Calculated properties

When TaVSi in P-62m is calculated with r²SCAN, the incompressibility is 208 GPa.